Calculated properties

* hexagonal TmMn6Ga2Sn4 (No. 191): r²SCAN unit cell volume (Z = 1) 234.0 Å³